Simulation summary

1. HfBr (R-3m): r²SCAN+D4 total magnetic moment 0.00 μB/formula unit
2. BaAuBr (Pnma): r²SCAN+rVV10 total magnetic moment 0.00 μB/formula unit
3. Al3 Fe1 N4 (No. 111): r2SCAN total magnetic moment 0.00 μB/formula unit
4. SrPd4As2 (P42/mnm): r2SCAN total magnetic moment 0.00 μB/formula unit
5. CdI2-type hafnium disulfide: r²SCAN+rVV10 total magnetic moment 0.00 μB/formula unit
6. Ge4 P6 Ra3 (No. 11): r2SCAN total magnetic moment 0.00 μB/formula unit
7. VTe2 (vanadium ditelluride) (No. 187): rev-vdW-DF2+U+SOC (remark: other calculations of this phase find no net moment) total magnetic moment 1.01 μB/formula unit
8. Mg1 Mn1 Se2 (No. 115): mTASK (remark: other calculations of this phase find no net moment) total magnetic moment 5.0 μB/formula unit
9. Cr6 Ru1 (No. 11): r2SCAN total magnetic moment 0.00 μB/formula unit
10. Ca1 Er2 Fe4 Ge4 (No. 71): r2SCAN (remark: 4f moments left out) total magnetic moment 0.00 μB/formula unit
11. Cd2 Ge2 K2 O7 (No. 20): PBE0 total magnetic moment 0.00 μB/formula unit
12. B1 Cu2 In1 Se4 (No. 82): r2SCAN total magnetic moment 0.00 μB/formula unit
13. NbH2 (niobium dihydride) (No. 186): r2SCAN total magnetic moment 0.00 μB/formula unit
14. As1 K1 Si1 Te1 (No. 29): r2SCAN total magnetic moment 0.00 μB/formula unit
15. B1 Be1 Li2 (No. 216): PBE total magnetic moment 0.00 μB/formula unit
16. N4 O3 Si3 Y2 (No. 4): r²SCAN+rVV10 total magnetic moment 0.00 μB/formula unit
17. Gd1 Pt2 (No. 227): HSE06+D3 (remark: in its own antiferromagnetic order) total magnetic moment 0.00 μB/formula unit
18. Mn4 O9 Re2 (No. 165): PBE+U total magnetic moment 0.00 μB/formula unit
19. Mn1 O1 S6 Y4 (No. 186): r2SCAN total magnetic moment 0.00 μB/formula unit
20. CaCO3 (calcium carbonate) (No. 194): r2SCAN total magnetic moment 0.00 μB/formula unit
21. Br1 Co1 Se1 (No. 59): r²SCAN+rVV10 total magnetic moment 0.06 μB/formula unit
22. XeBr2 (xenon dibromide) (No. 14): r²SCAN+rVV10 total magnetic moment 0.00 μB/formula unit
23. Fe5 Ga1 (No. 123): BLYP (remark: another spin order may be lower) total magnetic moment 10.7 μB/formula unit
24. Co2 Fe2 Pt1 (No. 107): LDA (remark: another spin order may be lower) total magnetic moment 8.46 μB/formula unit
25. Ge2 Lu1 Rh1 (No. 62): r2SCAN total magnetic moment 0.00 μB/formula unit
26. H3 Hf1 Nb1 (No. 160): r2SCAN total magnetic moment 0.00 μB/formula unit
27. CsCu3Sc12Ge3Te12 (P-62m): r2SCAN (remark: the magnetic order is undecided) total magnetic moment 2.22 μB/formula unit
28. La2RuGe (Amm2): PBE total magnetic moment 0.00 μB/formula unit
29. As1 Au5 Ti1 (No. 123): PBEsol total magnetic moment 0.45 μB/formula unit
30. Mo2 Se8 Ta1 V1 (No. 156): PBEsol+SOC (remark: another spin order may be lower) total magnetic moment 0.91 μB/formula unit
31. Hg1 Ti1 (No. 123): r2SCAN total magnetic moment 0.00 μB/formula unit
32. Ag1 Cu2 Ni2 Pd1 (No. 65): HSE03 (remark: another spin order may be lower) total magnetic moment 1.91 μB/formula unit